At the r2SCAN level, Ta$_4$Ru$_5$In intermetallic (space group P4/mmm) shows a volume-normalised absorption cross-section of a small spherical particle in water over 400–700 nm of 7.5 μm²/μm³ and a volume-normalised absorption cross-section of a small spherical particle in water over 700–1350 nm of 5.6 μm²/μm³.
According to r2SCAN, the rhodium platinum germanide Rh$_2$PtGe$_4$ (space group C2/m) has a volume-normalised absorption cross-section of a small spherical particle in water over 400–700 nm of 13 μm²/μm³ and a volume-normalised absorption cross-section of a small spherical particle in water over 700–1350 nm of 5.0 μm²/μm³.
At the r2SCAN level, HfZr$_5$ intermetallic (space group Cmmm) shows a volume-normalised absorption cross-section of a small spherical particle in water over 400–700 nm of 16 μm²/μm³ and a volume-normalised absorption cross-section of a small spherical particle in water over 700–1350 nm of 4.9 μm²/μm³.
At the r2SCAN level, Sr$_2$Mg$_3$Au$_4$Al intermetallic (space group P$\bar{4}$m2) shows a volume-normalised absorption cross-section of a small spherical particle in water over 400–700 nm of 23 μm²/μm³ and a volume-normalised absorption cross-section of a small spherical particle in water over 700–1350 nm of 3.9 μm²/μm³.
At the r²SCAN+rVV10 level, Sc$_4$BiSb$_2$Te (space group P2/m) shows a volume-normalised absorption cross-section of a small spherical particle in water over 400–700 nm of 12 μm²/μm³ and a volume-normalised absorption cross-section of a small spherical particle in water over 700–1350 nm of 6.2 μm²/μm³.
According to r2SCAN, the cesium sodium uranium oxide Cs$_4$NaU$_3$O$_{12}$ (space group Im$\bar{3}$m) has a volume-normalised absorption cross-section of a small spherical particle in water over 400–700 nm of 3.0 μm²/μm³ and a volume-normalised absorption cross-section of a small spherical particle in water over 700–1350 nm of 1.3 μm²/μm³.
According to r2SCAN, Zr3Pt4 (space group R-3) has a volume-normalised absorption cross-section of a small spherical particle in water over 400–700 nm of 13 μm²/μm³ and a volume-normalised absorption cross-section of a small spherical particle in water over 700–1350 nm of 4.8 μm²/μm³.
At the r²SCAN+rVV10 level, TiTe3 (space group P21/m) shows a volume-normalised absorption cross-section of a small spherical particle in water over 400–700 nm of 10 μm²/μm³ and a volume-normalised absorption cross-section of a small spherical particle in water over 700–1350 nm of 4.9 μm²/μm³.
At the r2SCAN level, BaRhPdIn$_2$ intermetallic (space group P4/nmm) shows a volume-normalised absorption cross-section of a small spherical particle in water over 400–700 nm of 28 μm²/μm³ and a volume-normalised absorption cross-section of a small spherical particle in water over 700–1350 nm of 5.7 μm²/μm³.
According to r2SCAN, HfZrNiSi2 (space group No. 12) has a volume-normalised absorption cross-section of a small spherical particle in water over 400–700 nm of 13 μm²/μm³ and a volume-normalised absorption cross-section of a small spherical particle in water over 700–1350 nm of 5.2 μm²/μm³.
At the r2SCAN level, Ca$_6$Sn$_2$ON (space group Fm$\bar{3}$m) shows a volume-normalised absorption cross-section of a small spherical particle in water over 400–700 nm of 8.1 μm²/μm³ and a volume-normalised absorption cross-section of a small spherical particle in water over 700–1350 nm of 10 μm²/μm³.
At the r2SCAN level, Ca2MgPt2 (space group Immm) shows a volume-normalised absorption cross-section of a small spherical particle in water over 400–700 nm of 24 μm²/μm³ and a volume-normalised absorption cross-section of a small spherical particle in water over 700–1350 nm of 8.2 μm²/μm³.
According to r2SCAN, the calcium iridium boride Ca$_3$Ir$_8$B$_6$ (space group Fmmm) has a volume-normalised absorption cross-section of a small spherical particle in water over 400–700 nm of 14 μm²/μm³ and a volume-normalised absorption cross-section of a small spherical particle in water over 700–1350 nm of 5.0 μm²/μm³.
At the r2SCAN level, LaGa$_4$Al intermetallic (space group Cmcm) shows a volume-normalised absorption cross-section of a small spherical particle in water over 400–700 nm of 11 μm²/μm³ and a volume-normalised absorption cross-section of a small spherical particle in water over 700–1350 nm of 2.4 μm²/μm³.
At the r²SCAN+rVV10 level, Ag2PS5 (space group Cm) shows a volume-normalised absorption cross-section of a small spherical particle in water over 400–700 nm of 6.2 μm²/μm³ and a volume-normalised absorption cross-section of a small spherical particle in water over 700–1350 nm of 6.6 μm²/μm³.
At the r²SCAN+rVV10 level, La5SbS4 (space group Immm) shows a volume-normalised absorption cross-section of a small spherical particle in water over 400–700 nm of 21 μm²/μm³ and a volume-normalised absorption cross-section of a small spherical particle in water over 700–1350 nm of 24 μm²/μm³.